Simulation summary

* C16H8In2O10 (I4122): r²SCAN+rVV10 In 5s orbital occupancy per atom 0.5, mean energy of the filled indium 5s states measured from the valence band edge -6.65 eV, In 5p orbital occupancy per atom 0.8, mean energy of the filled indium 5p states measured from the valence band edge -5.27 eV, H 1s orbital occupancy per atom 0.6, mean energy of the filled hydrogen 1s states measured from the valence band edge -5.43 eV
* Ca2PbSnTe4 (P4/mmm): r²SCAN+rVV10 Te 5s orbital occupancy per atom 1.8, mean energy of the filled tellurium 5s states measured from the valence band edge -11.25 eV, Te 5p orbital occupancy per atom 4.9, mean energy of the filled tellurium 5p states measured from the valence band edge -2.62 eV
* Rb2Pb2O3 (I213): r2SCAN meta-GGA O 2p orbital occupancy per atom 5.1, mean energy of the filled oxygen 2p states measured from the valence band edge -2.12 eV
* Ga1 Se1 Y2 (Cmcm, orthorhombic): r2SCAN meta-GGA Se 4p orbital occupancy per atom 4.6, EF-referenced center of mass of the occupied Se 4p partial DOS -4.82 eV
* C6H16Cl6HfN2S2 (P21/c, monoclinic): r²SCAN+rVV10 C 2p orbital occupancy per atom 2.9, mean energy of the filled carbon 2p states measured from the valence band edge -4.60 eV, S 3p orbital occupancy per atom 4.0, mean energy of the filled sulfur 3p states measured from the valence band edge -2.73 eV, Cl 3p orbital occupancy per atom 5.5, mean energy of the filled chlorine 3p states measured from the valence band edge -1.21 eV
* Ba2 Bi2 In3 (C2/m, monoclinic): r²SCAN+rVV10 Ba 5p orbital occupancy per atom 6.0, EF-referenced center of mass of the occupied Ba 5p partial DOS -14.23 eV, In 5s orbital occupancy per atom 1.3, EF-referenced center of mass of the occupied In 5s partial DOS -5.66 eV, In 5p orbital occupancy per atom 2.2, Bi 6s orbital occupancy per atom 1.8
* Na2B2S7 (C2/c): r2SCAN meta-GGA B 2p orbital occupancy per atom 2.4, S 3p orbital occupancy per atom 4.4, mean energy of the filled sulfur 3p states measured from the valence band edge -3.04 eV
* Au1 Pd4 Te8 (R-3m, rhombohedral): r²SCAN+rVV10 Pd 4d orbital occupancy per atom 9.1, EF-referenced center of mass of the occupied Pd 4d partial DOS -3.87 eV, Au 5d orbital occupancy per atom 9.6, EF-referenced center of mass of the occupied Au 5d partial DOS -4.64 eV, Te 5s orbital occupancy per atom 1.9, EF-referenced center of mass of the occupied Te 5s partial DOS -11.63 eV
* Cl4 Hf1 I2 In2 (C2/m, monoclinic): r²SCAN+rVV10 Cl 3p orbital occupancy per atom 5.4, mean energy of the filled chlorine 3p states measured from the valence band edge -3.27 eV
* Ag1 Co1 La2 N1 (P4/mmm, tetragonal): r2SCAN meta-GGA La 5d orbital occupancy per atom 2.1, EF-referenced center of mass of the occupied La 5d partial DOS -2.23 eV, La 4f orbital occupancy per atom 0.2, EF-referenced center of mass of the occupied La 4f partial DOS -2.02 eV, Co 3d orbital occupancy per atom 7.6, EF-referenced center of mass of the occupied Co 3d partial DOS -2.30 eV
* Ag1 C1 K1 O3 (Ibca, orthorhombic): r2SCAN meta-GGA K 3p orbital occupancy per atom 6.0, mean energy of the filled potassium 3p states measured from the valence band edge -12.17 eV, Ag 4d orbital occupancy per atom 9.8, mean energy of the filled silver 4d states measured from the valence band edge -3.07 eV, C 2p orbital occupancy per atom 1.4, mean energy of the filled carbon 2p states measured from the valence band edge -6.52 eV
* Li3 Pu2 S6 Ti1 (C2/m, monoclinic): r2SCAN meta-GGA Pu 6d orbital occupancy per atom 2.1, Pu 5f orbital occupancy per atom 5.3, mean energy of the filled plutonium 5f states measured from the valence band edge -0.87 eV, Ti 3d orbital occupancy per atom 2.6, mean energy of the filled titanium 3d states measured from the valence band edge -2.57 eV, S 3p orbital occupancy per atom 4.8
* C6H10ClN3 (C2/c, monoclinic): r²SCAN+rVV10 C 2p orbital occupancy per atom 2.6, mean energy of the filled carbon 2p states measured from the valence band edge -4.93 eV, H 1s orbital occupancy per atom 0.6, mean energy of the filled hydrogen 1s states measured from the valence band edge -5.44 eV, N 2p orbital occupancy per atom 3.8, mean energy of the filled nitrogen 2p states measured from the valence band edge -4.99 eV
* Ir1 La3 Ni1 (C2/m, monoclinic): r2SCAN meta-GGA Ir 5d orbital occupancy per atom 8.0, EF-referenced center of mass of the occupied Ir 5d partial DOS -2.83 eV
* Mn2 O8 W1 Zr1 (Cmmm, orthorhombic): r²SCAN+U O 2p orbital occupancy per atom 4.9, mean energy of the filled oxygen 2p states measured from the valence band edge -3.35 eV
* As2 Ba1 Cs3 O8 (C2/m, monoclinic): r2SCAN meta-GGA As 4p orbital occupancy per atom 1.2, mean energy of the filled arsenic 4p states measured from the valence band edge -3.64 eV, O 2p orbital occupancy per atom 5.0, mean energy of the filled oxygen 2p states measured from the valence band edge -1.49 eV
* Al1 F5 Mn1 (Cmcm, orthorhombic): r²SCAN+U Mn 3d orbital occupancy per atom 5.1, mean energy of the filled manganese 3d states measured from the valence band edge -1.64 eV, Al 3p orbital occupancy per atom 0.5, mean energy of the filled aluminum 3p states measured from the valence band edge -5.74 eV, F 2p orbital occupancy per atom 5.7, mean energy of the filled fluorine 2p states measured from the valence band edge -4.32 eV
* PdPTe (Pbcn): r²SCAN+rVV10 Pd 4d orbital occupancy per atom 9.2, mean energy of the filled palladium 4d states measured from the valence band edge -3.07 eV, P 3p orbital occupancy per atom 3.4, mean energy of the filled phosphorus 3p states measured from the valence band edge -4.16 eV, Te 5s orbital occupancy per atom 1.8, mean energy of the filled tellurium 5s states measured from the valence band edge -11.31 eV
* Mg2 Pd1 Sc2 (I4/mmm, tetragonal): r2SCAN meta-GGA Sc 3d orbital occupancy per atom 1.9, EF-referenced center of mass of the occupied Sc 3d partial DOS -1.70 eV, Pd 4d orbital occupancy per atom 9.3, EF-referenced center of mass of the occupied Pd 4d partial DOS -3.76 eV
* Al1 Li2 O4 Tl1 (I-42m, tetragonal): r2SCAN meta-GGA Tl 6s orbital occupancy per atom 0.8, mean energy of the filled thallium 6s states measured from the valence band edge -4.89 eV, Tl 6p orbital occupancy per atom 0.8, mean energy of the filled thallium 6p states measured from the valence band edge -2.26 eV, Al 3p orbital occupancy per atom 0.7, mean energy of the filled aluminum 3p states measured from the valence band edge -2.56 eV
* Ca1 Cs1 N3 O6 (R3, rhombohedral): r2SCAN meta-GGA Cs 5p orbital occupancy per atom 6.0, mean energy of the filled cesium 5p states measured from the valence band edge -6.15 eV, N 2p orbital occupancy per atom 2.6, mean energy of the filled nitrogen 2p states measured from the valence band edge -5.98 eV, O 2p orbital occupancy per atom 4.5, mean energy of the filled oxygen 2p states measured from the valence band edge -3.61 eV
* C1 Hf1 Te1 Zr1 (R3m, rhombohedral): r2SCAN meta-GGA Hf 5d orbital occupancy per atom 3.0, Zr 4d orbital occupancy per atom 3.0, EF-referenced center of mass of the occupied Zr 4d partial DOS -3.11 eV, C 2p orbital occupancy per atom 3.3, EF-referenced center of mass of the occupied C 2p partial DOS -3.75 eV, Te 5s orbital occupancy per atom 1.6
* C8H11FN6O7 (Cc, monoclinic): r²SCAN+rVV10 C 2p orbital occupancy per atom 2.1, mean energy of the filled carbon 2p states measured from the valence band edge -6.11 eV, H 1s orbital occupancy per atom 0.5, mean energy of the filled hydrogen 1s states measured from the valence band edge -7.13 eV, O 2p orbital occupancy per atom 4.7, mean energy of the filled oxygen 2p states measured from the valence band edge -3.38 eV
* Ba3 F10 Pa1 (Cmcm, orthorhombic): r2SCAN meta-GGA F 2p orbital occupancy per atom 5.6, mean energy of the filled fluorine 2p states measured from the valence band edge -6.42 eV
* Rb2 Sc2 Se6 U1 (C2/m, monoclinic): r²SCAN+rVV10 Se 4p orbital occupancy per atom 4.7, mean energy of the filled selenium 4p states measured from the valence band edge -2.46 eV
* Ir3 La1 Pd2 (P6/mmm, hexagonal): r2SCAN meta-GGA Pd 4d orbital occupancy per atom 9.1, EF-referenced center of mass of the occupied Pd 4d partial DOS -3.40 eV
* As3 Ti4 (I-43d, cubic): r2SCAN meta-GGA Ti 3d orbital occupancy per atom 3.0, EF-referenced center of mass of the occupied Ti 3d partial DOS -2.20 eV, As 4s orbital occupancy per atom 1.5, EF-referenced center of mass of the occupied As 4s partial DOS -12.14 eV, As 4p orbital occupancy per atom 3.9, EF-referenced center of mass of the occupied As 4p partial DOS -4.26 eV
* Ce1 Ga1 (Cmcm, orthorhombic): r2SCAN meta-GGA Ga 4p orbital occupancy per atom 2.2, EF-referenced center of mass of the occupied Ga 4p partial DOS -1.51 eV
* As1 Ir1 Te4 (P2/m, monoclinic): r²SCAN+rVV10 Te 5s orbital occupancy per atom 1.9, EF-referenced center of mass of the occupied Te 5s partial DOS -11.60 eV, Te 5p orbital occupancy per atom 4.0, EF-referenced center of mass of the occupied Te 5p partial DOS -3.43 eV
* BaIn(BO3)F2 (P63/m): r2SCAN meta-GGA B 2p orbital occupancy per atom 1.0, mean energy of the filled boron 2p states measured from the valence band edge -3.59 eV, O 2p orbital occupancy per atom 5.0, mean energy of the filled oxygen 2p states measured from the valence band edge -2.04 eV, F 2p orbital occupancy per atom 5.7, mean energy of the filled fluorine 2p states measured from the valence band edge -2.55 eV
* La6Sn2BiTe3 (C2/m): r²SCAN+rVV10 La 5d orbital occupancy per atom 2.0, EF-referenced center of mass of the occupied La 5d partial DOS -2.39 eV, La 4f orbital occupancy per atom 0.1, EF-referenced center of mass of the occupied La 4f partial DOS -1.75 eV, Sn 5s orbital occupancy per atom 1.4, EF-referenced center of mass of the occupied Sn 5s partial DOS -6.73 eV
* C6 F2 N10 O10 (P21/c, monoclinic): r²SCAN+rVV10 C 2p orbital occupancy per atom 2.3, mean energy of the filled carbon 2p states measured from the valence band edge -6.39 eV, O 2p orbital occupancy per atom 4.2, mean energy of the filled oxygen 2p states measured from the valence band edge -3.56 eV, N 2p orbital occupancy per atom 2.7, mean energy of the filled nitrogen 2p states measured from the valence band edge -5.05 eV